{"compound": "Na3 Pa1 Pu3 Te8", "space_group": "R-3m", "method": "r²SCAN+rVV10", "EFG Vzz (Na) [×10²¹ V/m²]": -0.044, "EFG asymmetry parameter η at the Na site": 0.12, "magnitude of e²qQ/h at the Na site [MHz]": 0.112, "Na NQR frequency ν_NQR (highest line) [MHz]": 0.056}
{"compound": "Cs1 K1 Sb2 Sn2", "space_group": "P3m1", "method": "r²SCAN+rVV10", "EFG Vzz (Cs) [×10²¹ V/m²]": -9.05, "EFG asymmetry parameter η at the Cs site": 0.00, "magnitude of e²qQ/h at the Cs site [MHz]": 0.751, "Cs NQR frequency ν_NQR (highest line) [MHz]": 0.161, "EFG Vzz (K) [×10²¹ V/m²]": -0.56, "EFG asymmetry parameter η at the K site": 0.00}
{"compound": "Cs3LiMg2Cl8", "space_group": "P-3m1", "method": "r²SCAN+rVV10", "EFG Vzz (Li) [×10²¹ V/m²]": -0.02, "EFG asymmetry parameter η at the Li site": 0.00, "magnitude of e²qQ/h at the Li site [MHz]": 0.020, "Li NQR frequency ν_NQR (highest line) [MHz]": 0.010, "EFG Vzz (Mg) [×10²¹ V/m²]": -1.12, "EFG asymmetry parameter η at the Mg site": 0.00}
{"compound": "O8 Rb1 S2 Y1", "space_group": "P2/c", "method": "DFT-r2SCAN", "EFG Vzz (Rb) [×10²¹ V/m²]": 2.84, "EFG asymmetry parameter η at the Rb site": 0.75, "magnitude of e²qQ/h at the Rb site [MHz]": 9.17, "Rb NQR frequency ν_NQR (highest line) [MHz]": 5.00, "EFG Vzz (Y) [×10²¹ V/m²]": -3.14, "EFG asymmetry parameter η at the Y site": 0.87}
{"compound": "La2Pt2Cu", "space_group": "Immm", "method": "DFT-r2SCAN", "EFG Vzz (La) [×10²¹ V/m²]": 6.68, "magnitude of e²qQ/h at the La site [MHz]": 33.3, "La NQR frequency ν_NQR (highest line) [MHz]": 7.05, "EFG Vzz (Cu) [×10²¹ V/m²]": 7.56, "EFG asymmetry parameter η at the Cu site": 0.68}
{"compound": "W3B2", "space_group": "P4/mbm", "method": "DFT-r2SCAN", "EFG Vzz (B) [×10²¹ V/m²]": 0.50, "EFG asymmetry parameter η at the B site": 0.33, "magnitude of e²qQ/h at the B site [MHz]": 0.493, "B NQR frequency ν_NQR (highest line) [MHz]": 0.251}
{"compound": "CaAu2Ga2", "space_group": "P4/nmm", "method": "DFT-r2SCAN", "EFG Vzz (Ca) [×10²¹ V/m²]": 0.83, "EFG asymmetry parameter η at the Ca site": 0.00, "magnitude of e²qQ/h at the Ca site [MHz]": 0.820, "Ca NQR frequency ν_NQR (highest line) [MHz]": 0.176}
{"compound": "Cs3 Ge1 S3", "space_group": "C2/m", "method": "r²SCAN+rVV10", "EFG Vzz (Ge) [×10²¹ V/m²]": -3.13, "EFG asymmetry parameter η at the Ge site": 0.02, "magnitude of e²qQ/h at the Ge site [MHz]": 14.9, "Ge NQR frequency ν_NQR (highest line) [MHz]": 2.48}
{"compound": "Ba1 P2 Pd2 Y1", "space_group": "P-3m1", "method": "DFT-r2SCAN", "EFG Vzz (Ba) [×10²¹ V/m²]": -11.3, "EFG asymmetry parameter η at the Ba site": 0.00, "magnitude of e²qQ/h at the Ba site [MHz]": 64.5, "Ba NQR frequency ν_NQR (highest line) [MHz]": 32.2, "EFG Vzz (Y) [×10²¹ V/m²]": -0.18, "EFG asymmetry parameter η at the Y site": 0.00}
{"compound": "Ag2 Co1 F6 Zn1", "space_group": "P2_1/c", "method": "r²SCAN+U", "EFG Vzz (Ag) [×10²¹ V/m²]": -2.94, "EFG asymmetry parameter η at the Ag site": 0.18, "EFG Vzz (Zn) [×10²¹ V/m²]": 0.28, "EFG asymmetry parameter η at the Zn site": 0.36, "magnitude of e²qQ/h at the Zn site [MHz]": 0.837, "Zn NQR frequency ν_NQR (highest line) [MHz]": 0.245}
{"compound": "As7 La2 Pd12", "space_group": "P-3", "method": "DFT-r2SCAN", "EFG Vzz (La) [×10²¹ V/m²]": -0.24, "EFG asymmetry parameter η at the La site": 0.00, "magnitude of e²qQ/h at the La site [MHz]": 1.19, "La NQR frequency ν_NQR (highest line) [MHz]": 0.256}
{"compound": "Br1 Cl1 F1 Np1", "space_group": "R3m", "method": "r²SCAN+rVV10", "EFG Vzz (Br) [×10²¹ V/m²]": 0.52, "EFG asymmetry parameter η at the Br site": 0.00, "magnitude of e²qQ/h at the Br site [MHz]": 3.91, "Br NQR frequency ν_NQR (highest line) [MHz]": 1.95, "EFG Vzz (Cl) [×10²¹ V/m²]": -0.028, "EFG asymmetry parameter η at the Cl site": 0.00}
{"compound": "Mo6 Si1 Zn1", "space_group": "Pm-3", "method": "DFT-r2SCAN", "EFG Vzz (Mo) [×10²¹ V/m²]": 8.68, "EFG asymmetry parameter η at the Mo site": 0.44, "magnitude of e²qQ/h at the Mo site [MHz]": 4.62, "Mo NQR frequency ν_NQR (highest line) [MHz]": 1.34, "EFG Vzz (Zn) [×10²¹ V/m²]": 0.00, "EFG Vzz (Si) [×10²¹ V/m²]": 0.00}
{"compound": "As1 N3 Zr4", "space_group": "P6_3/mmc", "method": "DFT-r2SCAN", "EFG Vzz (As) [×10²¹ V/m²]": -2.11, "EFG asymmetry parameter η at the As site": 0.00, "magnitude of e²qQ/h at the As site [MHz]": 15.9, "As NQR frequency ν_NQR (highest line) [MHz]": 7.95}
{"compound": "Bi2 Ce1 Se6 Tl3", "space_group": "C2/m", "method": "r²SCAN+rVV10", "EFG Vzz (Bi) [×10²¹ V/m²]": -3.53, "EFG asymmetry parameter η at the Bi site": 0.29, "magnitude of e²qQ/h at the Bi site [MHz]": 36.0, "Bi NQR frequency ν_NQR (highest line) [MHz]": 5.96}
{"compound": "Cl11 Fr1 Hg5", "space_group": "C2/m", "method": "r²SCAN+rVV10", "EFG Vzz (Fr) [×10²¹ V/m²]": -17.1, "EFG asymmetry parameter η at the Fr site": 0.68}
{"compound": "Nb3V2B6", "space_group": "Cmmm", "method": "DFT-r2SCAN", "EFG Vzz (V) [×10²¹ V/m²]": -1.55, "EFG asymmetry parameter η at the V site": 0.88, "magnitude of e²qQ/h at the V site [MHz]": 1.95, "V NQR frequency ν_NQR (highest line) [MHz]": 0.383}
{"compound": "CrRh5Ir2", "space_group": "I4/mmm", "method": "DFT-r2SCAN", "EFG Vzz (Cr) [×10²¹ V/m²]": -0.05, "EFG asymmetry parameter η at the Cr site": 0.00}
{"compound": "SrCu2In4", "space_group": "Pnma", "method": "DFT-r2SCAN", "EFG Vzz (Sr) [×10²¹ V/m²]": 2.66, "EFG asymmetry parameter η at the Sr site": 0.88, "magnitude of e²qQ/h at the Sr site [MHz]": 19.6, "Sr NQR frequency ν_NQR (highest line) [MHz]": 3.06}
{"compound": "Fe1 In1 Mn7 Nb3", "space_group": "P3m1", "method": "DFT-r2SCAN", "EFG Vzz (Fe) [×10²¹ V/m²]": -2.79, "EFG asymmetry parameter η at the Fe site": 0.19, "EFG Vzz (In) [×10²¹ V/m²]": 2.69, "EFG asymmetry parameter η at the In site": 0.20, "magnitude of e²qQ/h at the In site [MHz]": 50.2, "In NQR frequency ν_NQR (highest line) [MHz]": 8.34}
{"compound": "Cu2 O10 P2 U1", "space_group": "C2/m", "method": "r²SCAN+U", "EFG Vzz (Cu) [×10²¹ V/m²]": -17.6, "EFG asymmetry parameter η at the Cu site": 0.12, "magnitude of e²qQ/h at the Cu site [MHz]": 93.7, "Cu NQR frequency ν_NQR (highest line) [MHz]": 46.9, "EFG Vzz (P) [×10²¹ V/m²]": -1.85, "EFG asymmetry parameter η at the P site": 0.57}
{"compound": "K6Na15Tl18H", "space_group": "Pm-3", "method": "DFT-r2SCAN", "EFG Vzz (K) [×10²¹ V/m²]": -2.05, "EFG asymmetry parameter η at the K site": 0.09, "magnitude of e²qQ/h at the K site [MHz]": 2.98, "K NQR frequency ν_NQR (highest line) [MHz]": 1.49, "EFG Vzz (H) [×10²¹ V/m²]": 0.00}
{"compound": "Cl6 Li1 Pb2 Tl1", "space_group": "R3", "method": "r²SCAN+rVV10", "EFG Vzz (Li) [×10²¹ V/m²]": 0.00, "EFG Vzz (Tl) [×10²¹ V/m²]": 6.81, "EFG asymmetry parameter η at the Tl site": 0.00}
{"compound": "Ni1 O6 Ru1 Sr2", "space_group": "Fm-3m", "method": "r²SCAN+U", "EFG Vzz (Sr) [×10²¹ V/m²]": 0.00, "EFG Vzz (Ni) [×10²¹ V/m²]": 0.00, "EFG Vzz (Ru) [×10²¹ V/m²]": 0.00, "EFG Vzz (O) [×10²¹ V/m²]": 6.80, "EFG asymmetry parameter η at the O site": 0.00, "magnitude of e²qQ/h at the O site [MHz]": 4.21}